Calculated properties

Formula; Symmetry; Functional; N(E_F) [per eV per atom]
BaGe2In2; No. 164; r2SCAN meta-GGA; 0.074